{"compound": "HfZrO4", "space_group": "Pc", "system": "complex of Y incorporated on the Hf sublattice and Ti incorporated on the Hf sublattice, alloy with ordered site occupancy", "method": "PBE0", "binding energy for Ti_Hf^0 + Y_Hf^0 ⇌ (Ti_Hf–Y_Hf)^0 (energy cost of separating the pair) [eV]": 0.27, "binding energy for Ti_Hf^0 + Y_Hf^-1 ⇌ (Ti_Hf–Y_Hf)^-1 (energy cost of separating the pair) [eV]": 0.14, "binding energy for Ti_Hf^-1 + Y_Hf^-1 ⇌ (Ti_Hf–Y_Hf)^-2 (energy cost of separating the pair) [eV]": -0.11, "binding energy for Ti_Hf^-2 + Y_Hf^-1 ⇌ (Ti_Hf–Y_Hf)^-3 (energy cost of separating the pair) [eV]": -0.29}
{"compound": "Ho3CuSnS7", "space_group": "P63", "method": "r2SCAN shifted to the HSE06 gap", "refractive index extrapolated to infinite wavelength": 2.60, "clamped-ion dielectric permittivity ε(∞)": 6.78, "RI at 589 nm": 2.78, "double refraction at long wavelengths": 0.012, "birefringence (λ = 589 nm)": 0.026, "direct optical absorption onset E_onset at 1 μm⁻¹ [eV]": 2.75}
{"compound": "In0.25Ga0.75As/Al0.3125Ga0.6875As0.4375Sb0.5625 on InP(001)", "method": "HSE06+SOC", "conduction band lineup (Al0.3125Ga0.6875As0.4375Sb0.5625 measured from In0.25Ga0.75As) [eV]": 0.744, "valence band lineup (In0.25Ga0.75As measured from Al0.3125Ga0.6875As0.4375Sb0.5625) [eV]": -0.226, "theoretical Eg(In0.25Ga0.75As) [eV]": 0.609, "theoretical Eg(Al0.3125Ga0.6875As0.4375Sb0.5625) [eV]": 1.127}
{"compound": "EuCuIn4", "space_group": "Cmcm", "method": "r²SCAN", "unscreened plasma frequency [eV]": 4.00, "vF,rms [×10⁵ m/s]": 6.45, "product of electrical resistivity ρ and carrier mean free path λ [×10⁻¹⁶ Ω m²]": 21.4, "smallest principal plasma frequency [eV]": 3.76, "maximum Drude plasma frequency [eV]": 4.36, "ρλ product along the best axis [×10⁻¹⁶ Ω m²]": 19.2}
{"compound": "SiTe2", "space_group": "I-42d", "system": "(001) surface, ending in half a plane of Te over Si", "method": "r2SCAN+rVV10", "change in distance of the outermost Te atoms from the slab midplane on relaxation [Å]": 0.14}
{"compound": "Ca-terminated CaSnO3(010)–CuAu(101) interface", "method": "r2SCAN+rVV10 with HSE06 band edges", "n-type barrier height [eV]": 0.90}
{"compound": "GaAl3N4", "space_group": "Cm", "system": "Al on Ga's site, in the growth that favours it most", "method": "r2SCAN with HSE06 band edges", "remark": "Its formation energy is below zero at every Fermi level, so either the crystal takes up this defect in bulk, or a competing phase that would limit it isn't listed", "energy of defect formation with the Fermi level at the gap centre [eV]": -0.11}
{"compound": "Ca2Rh3Ir3B4", "space_group": "P2/m", "method": "r²SCAN", "unscreened plasma frequency [eV]": 3.89, "vF,rms [×10⁵ m/s]": 6.67, "product of electrical resistivity ρ and carrier mean free path λ [×10⁻¹⁶ Ω m²]": 22.5, "smallest principal plasma frequency [eV]": 3.72, "maximum Drude plasma frequency [eV]": 4.16, "ρλ product along the best axis [×10⁻¹⁶ Ω m²]": 19.3}
{"compound": "C6H10Cl4N2Pt", "space_group": "P21/c", "method": "r2SCAN+rVV10", "shortest H–C distance [Å]": 1.09, "shortest N–C distance [Å]": 1.15, "shortest N–Pt distance [Å]": 1.95, "shortest Pt–Cl distance [Å]": 2.33}
{"compound": "cubic double perovskite Sr2AlNbO6", "method": "an optimally tuned hybrid with spin-orbit coupling", "theoretical band gap [eV]": 5.20}
{"compound": "Sc2NbC2N", "space_group": "P-3m1", "method": "r²SCAN", "magnetic moment [μB/atom]": 0.00}
{"compound": "LaCuAuIn", "space_group": "F-43m", "method": "r²SCAN", "theoretical band gap including spin-orbit coupling [eV]": 0.00}
{"compound": "C14H12N4O3S", "space_group": "P21", "method": "r2SCAN+rVV10", "E_hull [meV/atom]": 341, "cohesive energy (E_coh) [eV per atom]": 4.97, "theoretical density [g cm⁻³]": 1.65}
{"compound": "CoPtSi4", "space_group": "P4/mmm", "method": "HISS", "remark": "doubtful", "D(E) averaged from about 0.4 eV below to about 0.4 eV above EF [states/eV per atom]": 0.200}
{"compound": "Ca2CdZnTe2Se2", "space_group": "Pmm2", "method": "GGA-PBEsol", "lowest zone-center optical phonon frequency (negative if imaginary) [cm-1]": 24.18}
{"compound": "ZrZn2Ge", "space_group": "I4/mmm", "method": "r²SCAN", "V/N [A^3/atom]": 16.7}
{"compound": "ZnIr2S4", "space_group": "Fd-3m", "method": "r²SCAN", "Fröhlich coupling constant αh": 0.28, "Fröhlich α for electrons": 0.15}
{"compound": "CaTi2Sb2O", "space_group": "P4/mmm", "system": "Sb-121 Moessbauer spectrometry", "method": "r²SCAN", "isomeric shift of Sb referred to InSb [mm/s]": 0.64, "quadrupole asymmetry parameter for antimony": 0.00}
{"compound": "SrCu4S3", "space_group": "Cmcm", "method": "r²SCAN", "E_hull [meV/atom]": 32, "cohesive energy (E_coh) [eV per atom]": 4.03, "theoretical density [g cm⁻³]": 5.33}
{"compound": "Rb2Th2S5", "space_group": "Cmce", "method": "r2SCAN+rVV10", "per-axis rms displacement of Rb atoms from equilibrium at 298 K [Å]": 0.132, "per-axis rms displacement of Th atoms from equilibrium at 298 K [Å]": 0.088, "per-axis rms displacement of S atoms from equilibrium at 298 K [Å]": 0.102}
{"compound": "KEuPSe4", "space_group": "P21/m", "method": "vdW-DF3-opt2", "formation energy from the elements [eV per atom]": -0.98}
{"compound": "HfPtNiCu", "space_group": "F-43m", "method": "r²SCAN", "V/N [A^3/atom]": 14.6}
{"compound": "Sr2CuZn2P3", "space_group": "P63/mmc", "method": "r²SCAN", "phonon cutoff frequency [cm-1]": 316, "zone-center wavenumber νLO of the highest longitudinal mode [cm-1]": 309, "phonon band centre [cm-1]": 177, "Debye temperature ΘD based on the mean phonon frequency ⟨ω⟩ [K]": 340, "largest gap in the phonon spectrum [cm-1]": 0, "vibrational energy at 0 K [meV/atom]": 32.9}
{"compound": "HgScPuO6", "space_group": "P-31c", "method": "r²SCAN", "formation energy from the elements [eV per atom]": -2.25}
{"compound": "ZnSn2As3", "space_group": "Cc", "method": "r2SCAN+rVV10", "maximum ρλ over the transport axes [×10⁻¹⁶ Ω m²]": 42.3}
{"compound": "Ca3EuTi4O12", "space_group": "Pm", "method": "r²SCAN", "Fermi-level density of states [per eV per atom]": 0.14}
{"compound": "Sr2PdF6", "space_group": "Cmce", "method": "r²SCAN", "mean Bader charge on strontium atoms [e]": 1.73, "mean Bader charge on palladium atoms [e]": 1.15, "mean Bader charge on fluorine atoms [e]": -0.77}
{"compound": "PuSb", "space_group": "Fm-3m", "measured": "ordered moment = 0.63 μB (for Pu)", "method": "GGA-PBEsol", "D(E) averaged from about 0.2 eV below to about 0.2 eV above EF [states/eV per atom]": 4.121, "average Fermi velocity [10⁵ m/s]": 0.679, "spin polarization near the Fermi level [%]": 97.59, "largest single-site spin moment (m_max) [μB]": 4.999}
{"compound": "RhCu2Sn4", "space_group": "R-3m", "method": "r²SCAN", "electric field gradient Vzz at Rh [×10²¹ V/m²]": -4.20, "quadrupole asymmetry parameter for rhodium": 0.00, "electric field gradient Vzz at Cu [×10²¹ V/m²]": -2.79, "quadrupole asymmetry parameter for copper": 0.00, "Cu quadrupolar coupling constant CQ (absolute value) [MHz]": 14.8, "highest-frequency Cu NQR line [MHz]": 7.42}
{"compound": "In3AuO6", "space_group": "P-1", "system": "P = 2 GPa", "method": "BLYP+D3(BJ)", "hole effective mass mh* harmonically averaged over directions [m0]": 1.234}
{"compound": "glassy SiO2-La2O3-Al2O3 (15.2 mol% La2O3 and 11.4 mol% Al2O3, balance SiO2)", "method": "HSE", "remark": "a learned potential made the glass", "theoretical gap with tail states [eV]": 5.777}
{"compound": "LaInO3", "space_group": "P63cm", "method": "r²SCAN", "largest longitudinal component of the piezoelectric stress tensor in any direction [C m⁻²]": 0.28, "maximum longitudinal piezoelectric strain coefficient [pC/N]": 2.7, "largest shear piezoelectric strain coefficient [pC/N]": 3.0, "absolute hydrostatic piezoelectric constant dh [pC/N]": 0.1, "highest longitudinal piezoelectric coefficient g [mV m/N]": 20.6, "maximum k_t² [%]": 0.3}